Task: estimate the r²SCAN result for trigonal SrPbCu2O2Te2 in P3m1.
Answer: density of states N(E) averaged over approximately E_F ± 0.2 eV 0.549 states/eV per atom